First-principles data

Formula, Symmetry, Theory, Result
ordered In0.25Ga0.5Al0.25Sb, "Cm, no. 8", PBEsol, volume of the unit cell 482.0 Å³; number of atoms in the cell 16
AlW3, "P4/mmm, no. 123", HSE06, volume of the unit cell (4 atoms) 61.68 Å³
BiScO3 (bismuth scandate), "P4mm, no. 99", MACE-MPA-0 (machine-learned potential), volume of the unit cell (5 atoms) 76.40 Å³; volume per atom 15.28 Å³
NbVW, "I4mm, no. 107", PBEsol, volume of the unit cell 91.96 Å³; number of atoms in the cell 6
La2O7Pb2, "Fd-3m, no. 227", r²SCAN+rVV10, volume of the unit cell 1324 Å³; number of formula units Z 8; volume per atom 15.05 Å³
BeCu2HfTe4, "I-4, no. 82", PET-MAD-S 1.6 (machine-learned potential), volume of the unit cell (16 atoms) 433.2 Å³; volume per atom 27.07 Å³
4H-silicon carbide, -, CHGNet 0.3.0 (machine-learned potential), volume of the unit cell 83.99 Å³; number of atoms in the cell 8; volume per atom 10.50 Å³
ordered Mg0.25Zn0.75S, "C2/m, no. 12", LDA, volume of the unit cell 255.2 Å³; number of atoms in the cell 16
GaIn4NSb4, "R3m, no. 160", r2SCAN, "volume of the unit cell (hexagonal axes, 30 atoms) 893.6 Å³"
Y2Sc5InN8, C222, optB86b-vdW, volume of the unit cell 395.6 Å³; number of formula units Z 2
CrLiO4Rb, "P31c, no. 159", r2SCAN, volume of the unit cell 229.0 Å³; number of formula units Z 2
Ba2ClP, "R-3m, no. 166", MACE-MPA-0 (machine-learned potential), volume of the unit cell (hexagonal axes) 429.3 Å³; number of formula units Z 3